DFT results

- tetragonal Hf2Fe2IrRhIn2 (P-4m2, No. 115): PBEsol unit-cell volume 124.6 Å³, number of formula units Z 1
- hexagonal Y3CuPd2In3 (P-6, No. 174): PBEsol unit-cell volume (Z = 1) 188.1 Å³
- trigonal Ba3CaIr2O9 (P-3m1, No. 164): r²SCAN unit-cell volume (Z = 1) 210.6 Å³
- tetragonal K2HfCl4Br2 (I4/m, No. 87): TM unit-cell volume 506.0 Å³, number of formula units Z 2
- tetragonal RbMgAs (P4/nmm, No. 129): HSE06 unit-cell volume 172.8 Å³, number of atoms in the cell 6, volume per atom 28.80 Å³
- monoclinic TaVNb2O10 (Cm, No. 8): MACE-MPA-0+D3(BJ) (machine-learned potential) unit-cell volume 383.4 Å³, number of formula units Z 2
- wurtzite SnC (P63mc, No. 186): PET-OMAD-S (machine-learned potential) unit-cell volume (4 atoms) 63.78 Å³
- monoclinic Na2ThSnSe4 (P2/m, No. 10): r²SCAN+rVV10 unit-cell volume 216.2 Å³, number of atoms in the cell 8, volume per atom 27.02 Å³
- tetragonal TaTiN (P4/nmm, No. 129): MACE-MPA-0 (machine-learned potential) unit-cell volume (Z = 2) 76.42 Å³, volume per atom 12.74 Å³
- orthorhombic Ru3Ni2Si10 (Immm, No. 71): PBE unit-cell volume (Z = 2) 432.3 Å³
- α-cristobalite SiO2 (P41212, No. 92): Vashishta (force field) unit-cell volume 162.5 Å³, number of formula units Z 4
- orthorhombic Cs2ZnGe3Se8 (P212121, No. 19): PBEsol unit-cell volume 1673 Å³, number of atoms in the cell 56, volume per atom 29.88 Å³
- monoclinic Ca3Hg2As4 (C2/m, No. 12): PBEsol unit-cell volume 415.8 Å³, number of formula units Z 2
- Y2In4O9 (P-3c1): r²SCAN unit-cell volume (30 atoms) 400.2 Å³, volume per atom 13.34 Å³
- tetragonal CdSe (P42/mnm, No. 136): HSE12 unit-cell volume 242.6 Å³, number of atoms in the cell 8
- monoclinic Pt3Cu7 (C2/m, No. 12): PBEsol unit-cell volume (20 atoms) 250.7 Å³
- tetragonal Fe2GeS4 (I-42m, No. 121): PBEsol unit-cell volume (Z = 2) 264.4 Å³
- rhombohedral Na4LiF5 (R-3m, No. 166): r²SCAN unit-cell volume (hexagonal axes) 338.7 Å³, number of atoms in the cell 30
- rhombohedral InGaP2 (R3m, No. 160): PBEsol unit-cell volume (hexagonal axes) 545.3 Å³, number of formula units Z 6, volume per atom 22.72 Å³
- ScIn3Se6 (R3m): r²SCAN+D3(BJ) unit-cell volume (hexagonal axes) 756.1 Å³, number of formula units Z 3
- orthorhombic W3Rh (Immm, No. 71): PBEsol unit-cell volume (8 atoms) 122.2 Å³
- hexagonal Sc2CS (P63/mmc, No. 194): HSE06 unit-cell volume (Z = 2) 122.0 Å³
- Mo6PtRh (Pm-3): PET-OMAD-S (machine-learned potential) unit-cell volume (Z = 1) 120.6 Å³
- rocksalt NaBr: PBEsol unit-cell volume (Z = 4) 207.0 Å³, volume per atom 25.88 Å³
- trigonal Ti3Mn5Co3Zn (P3m1, No. 156): PBEsol unit-cell volume 142.4 Å³, number of atoms in the cell 12, volume per atom 11.87 Å³
- orthorhombic Li4Ba2AsP3 (Amm2, No. 38): HSE06 unit-cell volume (20 atoms) 404.6 Å³
- hexagonal SrLaCu4 (P6/mmm, No. 191): r²SCAN unit-cell volume (6 atoms) 128.8 Å³
- orthorhombic BaZnSe2 (Pnma, No. 62): r²SCAN+rVV10 unit-cell volume (Z = 4) 444.2 Å³
- Hf2Ag3B3 (Amm2): r²SCAN unit-cell volume (160 atoms) 2144 Å³
- TiNiTe4 (P2/m): MACE-MPA-0 (machine-learned potential) unit-cell volume (6 atoms) 156.0 Å³, volume per atom 26.00 Å³
- orthorhombic SeO2 (Pmc21, No. 26): r²SCAN+D3(BJ) unit-cell volume 168.1 Å³, number of atoms in the cell 12
- TiPtS2Se2 (P3m1): rev-vdW-DF2 unit-cell volume (6 atoms) 121.2 Å³